DFT results

## SnSi₇C₈ [R3m, rhombohedral], biaxial ε∥ = +1%, (0001) plane
r2SCAN results
ε⊥ (normal to the (0001) plane): -0.200 %

## GeBi₂Se₄ [R3̄m, rhombohedral], biaxial ε∥ = -0.8%, (0001) plane
PBEsol results
ε⊥ (normal to the (0001) plane): 1.002 %